Calculated properties

At the DFT-r2SCAN level, ZrGe2O6 (P42/mnm, #136) (temperature: 600) shows a lattice thermal conductivity along c at 600 K by the Boltzmann equation in r2SCAN of 5.83 W/(m K).